DFT results

Mo$_{2}$Pd$_{9}$Cu in No. 123
functional: r2SCAN
quadrupole coupling size (Cu): 8.46 MHz
highest NQR line (Cu): 4.23 MHz

C24H28Cl4N4O4Pt in P-1
functional: r2SCAN+rVV10
mean Bader charge (N): -0.96 e
mean Bader charge (H): 0.10 e
mean Bader charge (Pt): 1.23 e
mean Bader charge (C): 0.23 e
mean Bader charge (O): -0.98 e
mean Bader charge (Cl): -0.45 e

La$_{4}$SnCBi in No. 63
functional: r2SCAN
states at the Fermi level: 0.51 per eV per atom

C$_{15}$H$_{10}$Cl$_{2}$O in No. 2, C vacancy (V$_\text{C}$), site 2i at 0.42 0.48 0.32, in equilibrium with the phases into which the crystal would decompose
functional: r2SCAN+rVV10 with HSE06 band edges
formation energy with Fermi level in mid gap: 0.73 eV

MnAl in No. 141
functional: r2SCAN
magnetic moment: 1.50 μB per atom

YGa$_{6}$ contact on 3C-SiC(001)
functional: r2SCAN
interface energy: 1.35 J/m²

YScO$_{2}$S(1 0 0) surface in No. 99, outermost layer a half layer of ScOS, subsurface YO
functional: r2SCAN
calculated gap at face: 2.73 eV

Mg$_{4}$FeO$_{5}$ in No. 2
functional: r2SCAN+U
isochoric specific heat at 298 K: 0.811 J/(g K)